Ti3WN2 [Imma] by optB88-vdW => volume of the conventional unit cell 296.1 Å³, number of formula units Z 4
Co3PbN [Pm-3m] by r2SCAN meta-GGA (remark: doubtful) => volume of the conventional unit cell (5 atoms) 60.09 Å³
KO3 [P21, monoclinic] by DFT-LDA => volume of the conventional unit cell 109.0 Å³, number of formula units Z 2
ThSbS [Pnma, orthorhombic] by r2SCAN meta-GGA => volume of the conventional unit cell (12 atoms) 313.8 Å³, volume per atom 26.15 Å³
dolomite CaMgC2O6 [R-3, rhombohedral] by optB88-vdW => volume of the conventional unit cell (hexagonal axes, 30 atoms) 327.0 Å³, volume per atom 10.90 Å³
PF3 [P63, hexagonal] by r²SCAN+D3(BJ) (remark: doubtful) => volume of the conventional unit cell 129.4 Å³, number of atoms in the cell 8
layered perovskite Sr2RuO4 [I4/mmm, tetragonal] by MS1 => volume of the conventional unit cell 193.2 Å³, number of atoms in the cell 14
GaSb [P4/mmm] by PET-MAD-S 1.6 (machine-learned potential) (remark: doubtful: it relaxed to a cell whose proportions differ from the given one's by over 8%) => volume of the conventional unit cell (Z = 1) 47.17 Å³
Ti3WSi8 [Amm2, orthorhombic] by PET-OMAD-S (machine-learned potential) => volume of the conventional unit cell 332.1 Å³, number of atoms in the cell 24, volume per atom 13.84 Å³
CdZn5SSe5 [Cm] by r2SCAN meta-GGA => volume of the conventional unit cell 555.1 Å³, number of formula units Z 2
Na2TcPb [P4/nmm, tetragonal] by r2SCAN meta-GGA => volume of the conventional unit cell (72 atoms) 1783 Å³
CaIn2Se4 [Cccm, orthorhombic] by r²SCAN+rVV10 => volume of the conventional unit cell 765.2 Å³, number of atoms in the cell 28, volume per atom 27.33 Å³
NaAlTe2 [I-42d, tetragonal] by r²SCAN+rVV10 => volume of the conventional unit cell (16 atoms) 527.4 Å³, volume per atom 32.96 Å³
Hf2Co [I4/mcm, tetragonal] by SG4 => volume of the conventional unit cell 208.3 Å³, number of formula units Z 4
Hg2HfI5Cl [P1, triclinic] by vdW-DF3-opt2 => volume of the conventional unit cell 345.2 Å³, number of atoms in the cell 9
ScGeSbSe4 [R3m, rhombohedral] by rVV10 => volume of the conventional unit cell (hexagonal axes) 544.3 Å³, number of formula units Z 3
LaNi2Al [Pmma, orthorhombic] by r2SCAN meta-GGA => volume of the conventional unit cell 143.4 Å³, number of atoms in the cell 8, volume per atom 17.93 Å³
Ga2S2Te [I41md] by r2SCAN meta-GGA => volume of the conventional unit cell 519.4 Å³, number of atoms in the cell 20
NaLu2NbO6 [R3, rhombohedral] by r2SCAN meta-GGA => volume of the conventional unit cell (hexagonal axes, 30 atoms) 394.2 Å³
Sc2Se3 [Immm, orthorhombic] by r2SCAN meta-GGA => volume of the conventional unit cell 245.1 Å³, number of atoms in the cell 10
HfTi2Sn [Cmcm, orthorhombic] by r2SCAN meta-GGA => volume of the conventional unit cell 307.4 Å³, number of formula units Z 4
Tl5Se2Br [I4/mcm] by HSE06+D3 => volume of the conventional unit cell (32 atoms) 927.4 Å³
Mg3SnTe4 [I-42m, tetragonal] by B1WC => volume of the conventional unit cell 571.2 Å³, number of formula units Z 2, volume per atom 35.70 Å³
MgFe2O4 [Imma] by HSE06 hybrid DFT => volume of the conventional unit cell 292.0 Å³, number of formula units Z 4